| Crystal | Symmetry | Method | Remark | Result | lab value |
|---|---|---|---|---|---|
| Sr4In2N | I41/amd | r2SCAN | - | resistivity times mean free path along worst axis 169 ×10⁻¹⁶ Ω m² | - |
| YFe4P12 | Im-3 | r2SCAN | - | nearest neighbours (Fe–P) 2.23 Å; nearest neighbours (Y–P) 2.97 Å | - |
| La2Mg2Rh4B | I4/mmm, tetragonal | r2SCAN | - | unscreened plasma energy of free electrons 3.68 eV; least unscreened plasma energy over polarisations 3.51 eV; lowest plasmon 12.59 eV; sunlight absorbed by an opaque piece 46 %; daylight through a 10 nm film 25 %; width of hyperbolic range 0.00 eV | - |
| PdCu12Au3 | P4/mmm, tetragonal | r2SCAN | - | elastic constant (C11) 209 GPa; elastic constant (C12) 137 GPa; elastic constant (C13) 144 GPa; elastic constant (C33) 206 GPa; elastic constant (C44) 86.4 GPa; elastic constant (C66) 77.5 GPa | - |
| R-3c InF3(10-14) covered by Pm-3m VTc(110) | - | r²SCAN+rVV10 | - | shortest distance across 1.95 Å; interface dipole -2.67 eV | - |
| Y3Rh3Ga8 | Immm, orthorhombic | r2SCAN | - | rms displacement along one axis at 298 K (Y) 0.083 Å; rms displacement along one axis at 298 K (Rh) 0.075 Å; rms displacement along one axis at 298 K (Ga) 0.084 Å | - |
| WCrPt14 | P4/mmm, tetragonal | r2SCAN | - | energy of formation -0.19 eV per atom | - |
| CuAu-type NbIr | - | r2SCAN | - | states at the Fermi level 0.75 per eV per atom | - |
| rock-salt InN | Fm-3m, cubic | HSE06 | - | calculated band gap 0.96 eV | InN (P63mc): band gap = 0.7 eV (300 K, direct) |
| TiIrCdAl | F-43m, cubic | PBEsol | - | volume 15.5 Å³ per atom | - |
| La5Ta2O12 | C2/m, monoclinic | r2SCAN | - | cohesive energy with spin-orbit coupling 7.16 eV/atom | - |
| Cu4Au5Ga2 | C2/m | r2SCAN | - | permittivity at 633 nm (ε1) -14; permittivity at 633 nm (ε2) 11 | - |
| V12MnAl3 | Pmmm | r2SCAN | - | volume 13.5 Å³ per atom | - |
| Mg3Zn2 | Immm, orthorhombic | r2SCAN | - | lattice constant a 4.456 Å; lattice constant b 5.445 Å; lattice constant c 7.864 Å; density 3.545 g/cm³; mean distance to the nearest neighbour 2.653 Å; mean distance from Zn to its 10 nearest neighbours 2.834 Å | - |
| CsEr2Cu3S5 | Cmcm, orthorhombic | r2SCAN | has imaginary modes | electronic permittivity 6.98; refractive index 2.64; birefringence 0.101; reflectance below the gap 0.203; electronic polarisability 36.3 Å³ per formula unit; highest polar longitudinal frequency 345 cm-1 | - |
| Mn3Zr3S8 | R-3m, rhombohedral | r2SCAN | - | volume 21.0 Å³ per atom | - |